First-principles data

Task: estimate the DFT-r2SCAN result for tetragonal Be$_{12}$Cr [I4/mmm].
Answer: interband ε2 (0.5 eV) 30, interband ε2 (0.75 eV) 24, interband ε2 (1 eV) 30, interband ε2 (1.25 eV) 26, interband ε2 (1.5 eV) 24 and interband ε2 (2 eV) 16

Task: estimate the DFT-r2SCAN result for rhombohedral Mn$_2$K$_3$O$_8$ [R$\bar{3}$m].
Answer: mean field temperature 119 K, Curie Weiss temperature 119 K and magnon bandwidth 207 meV